Computed values

crystal & symmetry & method & formation energy [eV/atom] \\
\hline
Ru$_4$ScLiSb$_2$ & R$\bar{3}$m & DFT-r2SCAN & -0.38 \\
lithium hexafluorostannate (Li$_2$SnF$_6$) & P$\bar{3}$1m & DFT-r2SCAN & -2.99 \\
γ′-Fe$_4$C & Pm$\bar{3}$m & DFT-r2SCAN & 0.17 \\
Ni$_4$LaSi$_4$ & Cmcm & DFT-r2SCAN & -0.62 \\